Calculated properties

When a N atom occupying a S lattice site (N<sub>S</sub>) in Ba<sub>6</sub>Te<sub>3</sub>SeS<sub>2</sub> (space group No. 12) (growth conditions most conducive to defect formation) is calculated with r2SCAN+rVV10 with HSE06 band edges, the defect formation energy at the valence band maximum (q = +2) is 0.87 eV, the defect formation energy at the valence band maximum (q = 0) is 1.80 eV and the defect formation energy at the valence band maximum (q = -1) is 3.09 eV. When GaFe<sub>8</sub>Ta<sub>3</sub> (space group No. 156) is calculated with DFT (r2SCAN), the bulk elastic modulus is 181 GPa. When a vanadium atom occupying a Zn lattice site in BeZn<sub>2</sub>O<sub>3</sub> (space group No. 44) is calculated with r2SCAN with HSE06 band edges (remark: further charges may be stable), the emission linewidth at 300 K for electron capture by the +2 charge state is 0.69 eV. We ran r2SCAN with HSE06 band edges on an O-site vacancy (V<sub>O</sub>) in W<sub>2</sub>La<sub>2</sub>O<sub>9</sub> (space group No. 2) (Wyck. 2i, x/a = 0.18, y/b = 0.53, z/c = 0.9) (remark: further charges may be stable) and found that its ZPL energy for hole capture by the +1 charge state is 3.46 eV, its structural relaxation energy after a defect of charge +1 captures a hole is 1.63 eV, its ⟨ħω⟩ (h⁺ capture, initial q = +1) is 54 meV, its classical barrier for nonradiative hole capture in charge state +1 is 0.52 eV, its PL peak position for radiative hole capture by the +1 charge state is 1.83 eV and its emission linewidth at 300 K for hole capture by the +1 charge state is 0.79 eV. We ran r2SCAN+rVV10 on Ba3GdLuS6 (space group R-3c) and found that its formation energy per atom is -2.48 eV/atom. We ran hybrid DFT (HSE06) on NaB<sub>3</sub>H<sub>8</sub> (space group No. 31) and found that its computed min. direct gap is 7.05 eV and its computed band gap including spin-orbit coupling is 6.94 eV. We ran DFT (r2SCAN) on PbPdNd<sub>2</sub> (space group No. 62) and found that its volume per atom is 28.3 Å³ per atom. When C<sub>14</sub>H<sub>16</sub>CuN<sub>2</sub>O<sub>6</sub> (space group No. 14) is calculated with r2SCAN+rVV10, the energy above the hull (EAH) is 173 meV per atom, the crystal binding energy relative to isolated atoms is 4.90 eV/atom and the density is 1.76 g/cm^3. When In<sub>8</sub>As<sub>8</sub>OS<sub>31</sub> (space group No. 1) is calculated with HSEsol, the computed band gap including spin-orbit coupling is 3.03 eV, the density is 3.46 g/cm^3 and the formation energy with respect to competing phases is 85 meV per atom. We ran HLE16 on K<sub>2</sub>Cs<sub>2</sub>OI<sub>2</sub> (space group No. 139) and found that its electron effective mass m* is 0.47 m_e. We ran DFT (r2SCAN) on NaSi<sub>6</sub> (space group No. 63) and found that its average QTAIM atomic volume of Na is 9.8 Å^3 and its average QTAIM atomic volume of Si is 20.6 Å^3. We ran hybrid DFT (HSE06) on ZnZrPN (space group No. 166) and found that its computed min. direct gap is 1.74 eV and its computed band gap including spin-orbit coupling is 0.58 eV. We ran hybrid DFT (HSE06) on Zn<sub>2</sub>Cd<sub>4</sub>MgTe<sub>7</sub> (space group No. 44) (+1% uniaxial strain parallel to [100]) and found that its computed band-gap energy is 1.79 eV. We ran DFT (r2SCAN) on WRu2Ni (space group I4/mmm) (on the lattice of WCo2Ni) and found that its D(E) averaged from about 0.2 eV below to about 0.2 eV above E<sub>F</sub> is 0.824 states/eV per atom, its mean Fermi speed is 4.901 10⁵ m/s and its highest spin moment of any atom is 0.000 μB. When Sn<sub>2</sub>Ru (space group No. 140) is calculated with PBEsol + spin-orbit coupling, the electrical resistivity at 300 K is 23.0 μΩ-cm. When BiHf<sub>4</sub>As<sub>2</sub>P (space group No. 187) is calculated with DFT (r2SCAN), the stiffness coefficient c<sub>11</sub> is 186 GPa, the stiffness coefficient c<sub>12</sub> is 86.2 GPa, the stiffness coefficient c<sub>13</sub> is 99.3 GPa, the stiffness coefficient c<sub>33</sub> is 207 GPa and the stiffness coefficient c<sub>44</sub> is 112 GPa.